Simulation summary

formula, space group, experimental value, theory, remark, result
YbAsO4, I41/amd, -, HSE06, -, electronic permittivity 3.29; refractive index 1.81; birefringence 0.121; reflectance below the gap 0.083; electronic polarisability 7.86 Å³ per formula unit
ScRb3F6, Fm-3m, -, r2SCAN, has imaginary modes, electronic permittivity 2.04; refractive index 1.43; birefringence 0.000; reflectance below the gap 0.031; electronic polarisability 12.1 Å³ per formula unit; highest polar longitudinal frequency 557 cm-1
Gd2SCl4, C2/c, -, r2SCAN and HSE06, -, electronic permittivity 4.14; ionic permittivity 8.64; refractive index 2.03; birefringence 0.073; reflectance below the gap 0.116; electronic polarisability 20.4 Å³ per formula unit
La3Si2O7Cl3, P21, -, HSE06, -, electronic permittivity 3.45; refractive index 1.86; birefringence 0.030; reflectance below the gap 0.090; electronic polarisability 26.3 Å³ per formula unit
ZrInMnF7, Cmcm, -, r2SCAN+U and HSE06, has imaginary modes, electronic permittivity 2.64; refractive index 1.62; birefringence 0.023; reflectance below the gap 0.057; electronic polarisability 12.8 Å³ per formula unit; highest polar longitudinal frequency 590 cm-1
GaInF6, P-31c, -, r2SCAN, -, electronic permittivity 2.28; ionic permittivity 3.95; refractive index 1.51; birefringence 0.018; reflectance below the gap 0.041; electronic polarisability 7.20 Å³ per formula unit
TiSrBaS4, P2_1/m, -, r2SCAN and r2SCAN+rVV10, has imaginary modes, electronic permittivity 4.90; refractive index 2.21; birefringence 0.058; reflectance below the gap 0.143; electronic polarisability 25.2 Å³ per formula unit; highest polar longitudinal frequency 505 cm-1
hydrophilite (CaCl2), -, "refractive index = 1.605 (hydrophilite, at 589 nm)", r2SCAN and r2SCAN+rVV10, -, electronic permittivity 2.71; ionic permittivity 3.76; refractive index 1.65; birefringence 0.025; reflectance below the gap 0.060; electronic polarisability 7.11 Å³ per formula unit
Zn2NF, I-42d, -, HSE06, -, electronic permittivity 3.97; refractive index 1.99; birefringence 0.000; reflectance below the gap 0.110; electronic polarisability 6.25 Å³ per formula unit
RbTlS2O8, R32, -, HSE06, -, electronic permittivity 2.73; refractive index 1.65; birefringence 0.016; reflectance below the gap 0.061; electronic polarisability 15.7 Å³ per formula unit
SnBaN2, I-42d, -, HSE06, -, electronic permittivity 5.87; refractive index 2.42; birefringence 0.139; reflectance below the gap 0.173; electronic polarisability 11.0 Å³ per formula unit
Ba2YOsO6, Fm-3m, -, HSE06, -, electronic permittivity 4.74; refractive index 2.18; birefringence 0.000; reflectance below the gap 0.137; electronic polarisability 19.4 Å³ per formula unit
MnTlF4, C2/c, -, r2SCAN+U and HSE06, -, electronic permittivity 3.02; ionic permittivity 10.9; refractive index 1.74; birefringence 0.008; reflectance below the gap 0.073; electronic polarisability 8.71 Å³ per formula unit
Cu3Ag3P2S8, P1, -, r2SCANh, -, "electronic permittivity 6.68; lowest optical vibration at Γ 34 cm⁻¹; highest vibration at Γ, with the longitudinal shift 549 cm⁻¹"
ReNaO4, I4_1/a, -, HSE06, -, electronic permittivity 2.86; refractive index 1.69; birefringence 0.064; reflectance below the gap 0.066; electronic polarisability 7.56 Å³ per formula unit
alpha-VTeO4, -, -, r2SCAN+U+rVV10 and HSE06, -, electronic permittivity 4.47; ionic permittivity 7.31; refractive index 2.12; birefringence 0.127; reflectance below the gap 0.128; electronic polarisability 9.94 Å³ per formula unit
PtCs2I2Cl4, I4/mmm, -, r2SCAN+rVV10 shifted to the HSE06 gap, -, electronic permittivity 20.1; birefringence at long wavelengths 5.127; birefringence at 589 nm 1.739; onset of direct absorption at 1 per μm 0.80 eV; calculated onset above band gap 0.20 eV
VSiF6, R-3, -, r2SCAN+U and HSE06, -, electronic permittivity 2.07; ionic permittivity 2.07; refractive index 1.44; birefringence 0.006; reflectance below the gap 0.032; electronic polarisability 5.77 Å³ per formula unit
BaLaCuTeS2, Cmcm, -, HSE06, -, electronic permittivity 5.70; refractive index 2.39; birefringence 0.221; reflectance below the gap 0.168; electronic polarisability 25.6 Å³ per formula unit
VCrSc2O6, R3, -, PBEsol+U, -, electronic permittivity 5.91; ionic permittivity 11.2; refractive index 2.43; birefringence 0.052; reflectance below the gap 0.174; electronic polarisability 15.7 Å³ per formula unit
RuCoBa2O6, C2/m, -, r2SCAN+U and HSE06, -, electronic permittivity 5.95; ionic permittivity 17.3; refractive index 2.44; birefringence 0.410; reflectance below the gap 0.175; electronic polarisability 19.8 Å³ per formula unit
Ga2BaB2O7, Cmcm, -, r2SCAN, -, electronic permittivity 3.05; ionic permittivity 5.10; refractive index 1.75; birefringence 0.080; reflectance below the gap 0.074; electronic polarisability 14.4 Å³ per formula unit
CaB3O6H, Pna2_1, "CaB3O6H (phase not stated): refractive index = 1.65 (at 589 nm, greatest principal value)", HSE06, -, electronic permittivity 2.61; refractive index 1.62; birefringence 0.034; reflectance below the gap 0.055; electronic polarisability 8.57 Å³ per formula unit
BaVS3, Cc, -, r2SCAN and HSE06, -, electronic permittivity 6.50; ionic permittivity 9.22; refractive index 2.55; birefringence 0.366; reflectance below the gap 0.190; electronic polarisability 18.3 Å³ per formula unit
TaScO4, C2/m, -, r2SCAN0, -, "electronic permittivity 3.63; lowest optical vibration at Γ 74 cm⁻¹; highest vibration at Γ, with the longitudinal shift 1037 cm⁻¹"